[r²SCAN with HSE06 band edges] MgBeSn2P4 [I-4], Li on Mg's site: transition level above valence band (0/-1) = 0.05 eV, transition level below conduction band (0/-1) = 1.82 eV
[DD-RSH-CAM] monoclinic AgZnPO4 [P2_1/c, no. 14], H at an interstitial site (H_i): transition level above valence band (+1/-1) = 4.63 eV, transition level below conduction band (+1/-1) = 1.38 eV